Calculated properties

| Crystal | Space group | Method | Softest optical mode frequency at q = 0 (negative if unstable) [1/cm] |
|---|---|---|---|
| Cd3WN4 | I-42m | PET-MAD-S 1.6 (machine-learned potential) | 88.93 |